Simulation summary

r2SCAN with spin–orbit coupling gives p-type conduction in Zn2NBr (Pna21) a Seebeck coefficient at 600 K (doping 1e+18 per cm³) of 756 μV/K, a Seebeck coefficient at 600 K (doping 1e+19 per cm³) of 557 μV/K, a Seebeck coefficient at 600 K (doping 1e+20 per cm³) of 360 μV/K and a Seebeck coefficient at 600 K (doping 1e+21 per cm³) of 174 μV/K.

r2SCAN with spin–orbit coupling predicts that p-type conduction in SrHfSiO5 (C2/c) has a Seebeck coefficient at 600 K (doping 1e+18 per cm³) of 758 μV/K, a Seebeck coefficient at 600 K (doping 1e+19 per cm³) of 560 μV/K, a Seebeck coefficient at 600 K (doping 1e+20 per cm³) of 361 μV/K and a Seebeck coefficient at 600 K (doping 1e+21 per cm³) of 159 μV/K.

HSE06 with spin–orbit coupling predicts that p-type conduction in As2SeS2 (P21/c) has a Seebeck coefficient at 600 K (doping 1e+18 per cm³) of 664 μV/K, a Seebeck coefficient at 600 K (doping 1e+19 per cm³) of 466 μV/K, a Seebeck coefficient at 600 K (doping 1e+20 per cm³) of 272 μV/K and a Seebeck coefficient at 600 K (doping 1e+21 per cm³) of 106 μV/K.

HSE06 with spin–orbit coupling predicts that electrons in the conduction band of beta-K2Hg3Ge2S8 has a Seebeck coefficient at 600 K (doping 1e+18 per cm³) of -470 μV/K, a Seebeck coefficient at 600 K (doping 1e+19 per cm³) of -275 μV/K and a Seebeck coefficient at 600 K (doping 1e+20 per cm³) of -109 μV/K.

r2SCAN with spin–orbit coupling gives electrons in the conduction band of Ag2HgSnS4 (I-42m) (remark: The undoped crystal's own electrons and holes change the coefficient by 10 μV/K or more up to 10¹⁸ per cm³ at 600 K and up to 10¹⁹ at 900 K, and the second set's often at heavier doping and lower temperature too. Those values hang on the gap, and on giving electrons and holes the same relaxation time. r2SCAN usually makes a gap too narrow. HSE06 gives these bands a gap of 0.96 eV) a Seebeck coefficient at 600 K (doping 1e+18 per cm³) of -209 μV/K, a Seebeck coefficient at 600 K (doping 1e+19 per cm³) of -126 μV/K and a Seebeck coefficient at 600 K (doping 1e+20 per cm³) of -49 μV/K.

HSE06 with spin–orbit coupling predicts that holes in CoO2H (R-3m) has a Seebeck coefficient at 600 K (doping 1e+18 per cm³) of 813 μV/K, a Seebeck coefficient at 600 K (doping 1e+19 per cm³) of 615 μV/K, a Seebeck coefficient at 600 K (doping 1e+20 per cm³) of 416 μV/K and a Seebeck coefficient at 600 K (doping 1e+21 per cm³) of 220 μV/K.

HSE06 with spin–orbit coupling gives electrons in the conduction band of BaAuSeF (Cmme) a Seebeck coefficient at 600 K (doping 1e+18 per cm³) of -548 μV/K, a Seebeck coefficient at 600 K (doping 1e+19 per cm³) of -352 μV/K, a Seebeck coefficient at 600 K (doping 1e+20 per cm³) of -176 μV/K and a Seebeck coefficient at 600 K (doping 1e+21 per cm³) of -59 μV/K.

r2SCAN with spin–orbit coupling gives holes in Zr3Ni4Bi2Sb2 (I-42m) (remark: The undoped crystal's own electrons and holes change the coefficient by 10 μV/K or more up to 10¹⁸ per cm³ at 600 K and up to 10¹⁹ at 900 K, and the second set's often at heavier doping and lower temperature too. Those values, of which some even have their sign reversed, hang on the gap, and on giving electrons and holes the same relaxation time. HSE06 gives these bands a gap of 0.59 eV) a Seebeck coefficient at 600 K (doping 1e+18 per cm³) of 383 μV/K, a Seebeck coefficient at 600 K (doping 1e+19 per cm³) of 410 μV/K, a Seebeck coefficient at 600 K (doping 1e+20 per cm³) of 218 μV/K and a Seebeck coefficient at 600 K (doping 1e+21 per cm³) of 78 μV/K.

HSE06 with spin–orbit coupling gives p-type conduction in alpha-Li3BO3 a Seebeck coefficient at 600 K (doping 1e+18 per cm³) of 773 μV/K, a Seebeck coefficient at 600 K (doping 1e+19 per cm³) of 574 μV/K, a Seebeck coefficient at 600 K (doping 1e+20 per cm³) of 376 μV/K and a Seebeck coefficient at 600 K (doping 1e+21 per cm³) of 182 μV/K.

r2SCAN with spin–orbit coupling gives p-type conduction in ordered SnTe0.2S0.8 (C2/m) (remark: The undoped crystal's own electrons and holes change the coefficient by 10 μV/K or more up to 10¹⁹ per cm³ at 300 K, up to 10¹⁹ at 600 K and up to 10²⁰ at 900 K, and the second set's often at heavier doping and lower temperature too. Those values hang on the gap, and on giving electrons and holes the same relaxation time. r2SCAN can close a real gap. HSE06 gives these bands no gap) a Seebeck coefficient at 600 K (doping 1e+19 per cm³) of 65 μV/K and a Seebeck coefficient at 600 K (doping 1e+20 per cm³) of 104 μV/K.

HSE06 with spin–orbit coupling gives p-type conduction in Cs5Nb2S4Cl9 (Immm) a Seebeck coefficient at 600 K (doping 1e+18 per cm³) of 689 μV/K, a Seebeck coefficient at 600 K (doping 1e+19 per cm³) of 490 μV/K, a Seebeck coefficient at 600 K (doping 1e+20 per cm³) of 290 μV/K and a Seebeck coefficient at 600 K (doping 1e+21 per cm³) of 69 μV/K.

r2SCAN with spin–orbit coupling predicts that p-type conduction in YScGe2O7 (C2) has a Seebeck coefficient at 600 K (doping 1e+18 per cm³) of 763 μV/K, a Seebeck coefficient at 600 K (doping 1e+19 per cm³) of 565 μV/K, a Seebeck coefficient at 600 K (doping 1e+20 per cm³) of 368 μV/K and a Seebeck coefficient at 600 K (doping 1e+21 per cm³) of 182 μV/K.

r2SCAN with spin–orbit coupling predicts that p-type conduction in Sr6GaN5 (P63/mcm) (remark: The undoped crystal's own electrons and holes change the coefficient by 10 μV/K or more up to 10¹⁹ per cm³ at 600 K and up to 10²⁰ at 900 K, and the second set's often at heavier doping and lower temperature too. Those values, of which some even have their sign reversed, hang on the gap, and on giving electrons and holes the same relaxation time. r2SCAN usually makes a gap too narrow. HSE06 gives these bands a gap of 1.17 eV) has a Seebeck coefficient at 600 K (doping 1e+18 per cm³) of -163 μV/K, a Seebeck coefficient at 600 K (doping 1e+19 per cm³) of 472 μV/K, a Seebeck coefficient at 600 K (doping 1e+20 per cm³) of 312 μV/K and a Seebeck coefficient at 600 K (doping 1e+21 per cm³) of 135 μV/K.

r2SCAN with spin–orbit coupling gives p-type conduction in PaOBr3 (C2/m) a Seebeck coefficient at 600 K (doping 1e+18 per cm³) of 706 μV/K, a Seebeck coefficient at 600 K (doping 1e+19 per cm³) of 507 μV/K, a Seebeck coefficient at 600 K (doping 1e+20 per cm³) of 310 μV/K and a Seebeck coefficient at 600 K (doping 1e+21 per cm³) of 127 μV/K.

r2SCAN with spin–orbit coupling gives p-type conduction in ScVO4 (Cmcm) a Seebeck coefficient at 600 K (doping 1e+18 per cm³) of 784 μV/K, a Seebeck coefficient at 600 K (doping 1e+19 per cm³) of 586 μV/K, a Seebeck coefficient at 600 K (doping 1e+20 per cm³) of 387 μV/K and a Seebeck coefficient at 600 K (doping 1e+21 per cm³) of 189 μV/K.

HSE06 with spin–orbit coupling gives p-type conduction in CsGaS2-mC16 a Seebeck coefficient at 600 K (doping 1e+18 per cm³) of 774 μV/K, a Seebeck coefficient at 600 K (doping 1e+19 per cm³) of 576 μV/K, a Seebeck coefficient at 600 K (doping 1e+20 per cm³) of 379 μV/K and a Seebeck coefficient at 600 K (doping 1e+21 per cm³) of 191 μV/K.

HSE06 with spin–orbit coupling gives holes in BaZn(SeO4)2 (R-3) a Seebeck coefficient at 600 K (doping 1e+18 per cm³) of 849 μV/K, a Seebeck coefficient at 600 K (doping 1e+19 per cm³) of 650 μV/K, a Seebeck coefficient at 600 K (doping 1e+20 per cm³) of 452 μV/K and a Seebeck coefficient at 600 K (doping 1e+21 per cm³) of 256 μV/K.

HSE06 with spin–orbit coupling gives p-type conduction in SnSbBS4 (P21) a Seebeck coefficient at 600 K (doping 1e+18 per cm³) of 661 μV/K, a Seebeck coefficient at 600 K (doping 1e+19 per cm³) of 463 μV/K, a Seebeck coefficient at 600 K (doping 1e+20 per cm³) of 266 μV/K and a Seebeck coefficient at 600 K (doping 1e+21 per cm³) of 80 μV/K.

HSE06 with spin–orbit coupling gives electrons in the conduction band of K2SiO2(NH2)2 (P21/c) a Seebeck coefficient at 600 K (doping 1e+18 per cm³) of -488 μV/K, a Seebeck coefficient at 600 K (doping 1e+19 per cm³) of -292 μV/K and a Seebeck coefficient at 600 K (doping 1e+20 per cm³) of -120 μV/K.

r2SCAN with spin–orbit coupling predicts that electrons in the conduction band of ordered W0.5Mo0.5S2 (Amm2) (remark: The undoped crystal's own electrons and holes change the coefficient by 10 μV/K or more up to 10¹⁸ per cm³ at 900 K, and the second set's often at heavier doping and lower temperature too. Those values hang on the gap, and on giving electrons and holes the same relaxation time. r2SCAN usually makes a gap too narrow. HSE06 gives these bands a gap of 1.49 eV) has a Seebeck coefficient at 600 K (doping 1e+18 per cm³) of -695 μV/K, a Seebeck coefficient at 600 K (doping 1e+19 per cm³) of -497 μV/K, a Seebeck coefficient at 600 K (doping 1e+20 per cm³) of -304 μV/K and a Seebeck coefficient at 600 K (doping 1e+21 per cm³) of -134 μV/K.

r2SCAN with spin–orbit coupling gives p-type conduction in BaAgInSe3 (P21/m) (remark: The undoped crystal's own electrons and holes change the coefficient by 10 μV/K or more up to 10¹⁸ per cm³ at 900 K, and the second set's often at heavier doping and lower temperature too. Those values hang on the gap, and on giving electrons and holes the same relaxation time. r2SCAN usually makes a gap too narrow. HSE06 gives these bands a gap of 1.30 eV) a Seebeck coefficient at 600 K (doping 1e+18 per cm³) of 619 μV/K, a Seebeck coefficient at 600 K (doping 1e+19 per cm³) of 422 μV/K, a Seebeck coefficient at 600 K (doping 1e+20 per cm³) of 227 μV/K and a Seebeck coefficient at 600 K (doping 1e+21 per cm³) of 42 μV/K.

HSE06 with spin–orbit coupling predicts that electrons in Na5H7Se4O18 (P-1) has a Seebeck coefficient at 600 K (doping 1e+18 per cm³) of -510 μV/K, a Seebeck coefficient at 600 K (doping 1e+19 per cm³) of -314 μV/K and a Seebeck coefficient at 600 K (doping 1e+20 per cm³) of -137 μV/K.

r2SCAN with spin–orbit coupling gives holes in In2Se3 (Cc) (remark: The undoped crystal's own electrons and holes change the coefficient by 10 μV/K or more up to 10¹⁸ per cm³ at 900 K, and the second set's often at heavier doping and lower temperature too. Those values hang on the gap, and on giving electrons and holes the same relaxation time. r2SCAN usually makes a gap too narrow. HSE06 gives these bands a gap of 1.43 eV) a Seebeck coefficient at 600 K (doping 1e+18 per cm³) of 625 μV/K, a Seebeck coefficient at 600 K (doping 1e+19 per cm³) of 428 μV/K, a Seebeck coefficient at 600 K (doping 1e+20 per cm³) of 242 μV/K and a Seebeck coefficient at 600 K (doping 1e+21 per cm³) of 96 μV/K.

r2SCAN with spin–orbit coupling gives holes in AgZnGaS3 (Cm) a Seebeck coefficient at 600 K (doping 1e+18 per cm³) of 672 μV/K, a Seebeck coefficient at 600 K (doping 1e+19 per cm³) of 474 μV/K, a Seebeck coefficient at 600 K (doping 1e+20 per cm³) of 277 μV/K and a Seebeck coefficient at 600 K (doping 1e+21 per cm³) of 92 μV/K.

r2SCAN with spin–orbit coupling gives p-type conduction in Ba4VN4 (P-1) (remark: The undoped crystal's own electrons and holes change the coefficient by 10 μV/K or more up to 10¹⁹ per cm³ at 300 K, up to 10²⁰ at 600 K and up to 10²⁰ at 900 K, and the second set's often at heavier doping and lower temperature too. Those values, of which some even have their sign reversed, hang on the gap, and on giving electrons and holes the same relaxation time. r2SCAN usually makes a gap too narrow. HSE06 gives these bands a gap of 0.36 eV) a Seebeck coefficient at 600 K (doping 1e+18 per cm³) of -10 μV/K, a Seebeck coefficient at 600 K (doping 1e+19 per cm³) of 16 μV/K, a Seebeck coefficient at 600 K (doping 1e+20 per cm³) of 161 μV/K and a Seebeck coefficient at 600 K (doping 1e+21 per cm³) of 61 μV/K.

r2SCAN with spin–orbit coupling predicts that p-type conduction in TmMgGa (P-62m) (remark: The undoped crystal's own electrons and holes change the coefficient by 10 μV/K or more up to 10²⁰ per cm³ at 300 K, up to 10²¹ at 600 K and up to 10²¹ at 900 K, and the second set's often at heavier doping and lower temperature too. Those values, of which some even have their sign reversed, hang on the overlap, and on giving electrons and holes the same relaxation time. r2SCAN can close a real gap. In the DFT code and without spin-orbit coupling, HSE06 gives these bands no gap) has a Seebeck coefficient at 600 K (doping 1e+18 per cm³) of -34 μV/K, a Seebeck coefficient at 600 K (doping 1e+19 per cm³) of -34 μV/K, a Seebeck coefficient at 600 K (doping 1e+20 per cm³) of -32 μV/K and a Seebeck coefficient at 600 K (doping 1e+21 per cm³) of 29 μV/K.

r2SCAN with spin–orbit coupling gives electrons in the conduction band of CaZrO3 (R3c) a Seebeck coefficient at 600 K (doping 1e+18 per cm³) of -755 μV/K, a Seebeck coefficient at 600 K (doping 1e+19 per cm³) of -557 μV/K, a Seebeck coefficient at 600 K (doping 1e+20 per cm³) of -361 μV/K and a Seebeck coefficient at 600 K (doping 1e+21 per cm³) of -184 μV/K.

r2SCAN with spin–orbit coupling predicts that holes in HfZrO4 (P4/nbm) has a Seebeck coefficient at 600 K (doping 1e+18 per cm³) of 892 μV/K, a Seebeck coefficient at 600 K (doping 1e+19 per cm³) of 693 μV/K, a Seebeck coefficient at 600 K (doping 1e+20 per cm³) of 495 μV/K and a Seebeck coefficient at 600 K (doping 1e+21 per cm³) of 298 μV/K.

HSE06 with spin–orbit coupling gives electrons in the conduction band of CdZn2S3 (Cc) a Seebeck coefficient at 600 K (doping 1e+18 per cm³) of -374 μV/K, a Seebeck coefficient at 600 K (doping 1e+19 per cm³) of -187 μV/K and a Seebeck coefficient at 600 K (doping 1e+20 per cm³) of -59 μV/K.

r2SCAN with spin–orbit coupling gives p-type conduction in Ba2Mg2As3 (C2/m) (remark: The undoped crystal's own electrons and holes change the coefficient by 10 μV/K or more up to 10¹⁸ per cm³ at 600 K and up to 10¹⁹ at 900 K, and the second set's often at heavier doping and lower temperature too. Those values hang on the gap, and on giving electrons and holes the same relaxation time. r2SCAN usually makes a gap too narrow) a Seebeck coefficient at 600 K (doping 1e+18 per cm³) of 417 μV/K, a Seebeck coefficient at 600 K (doping 1e+19 per cm³) of 389 μV/K and a Seebeck coefficient at 600 K (doping 1e+20 per cm³) of 196 μV/K.

r2SCAN with spin–orbit coupling gives electrons in the conduction band of ScMo2O7F (P2/c) a Seebeck coefficient at 600 K (doping 1e+18 per cm³) of -673 μV/K, a Seebeck coefficient at 600 K (doping 1e+19 per cm³) of -475 μV/K, a Seebeck coefficient at 600 K (doping 1e+20 per cm³) of -277 μV/K and a Seebeck coefficient at 600 K (doping 1e+21 per cm³) of -96 μV/K.

HSE06 with spin–orbit coupling gives holes in K2Mg(H2P2O7)2·2H2O (P-1) (remark: The holes are so heavy that they may hop rather than move in bands, which the calculation assumes) a Seebeck coefficient at 600 K (doping 1e+18 per cm³) of 803 μV/K, a Seebeck coefficient at 600 K (doping 1e+19 per cm³) of 604 μV/K, a Seebeck coefficient at 600 K (doping 1e+20 per cm³) of 406 μV/K and a Seebeck coefficient at 600 K (doping 1e+21 per cm³) of 203 μV/K.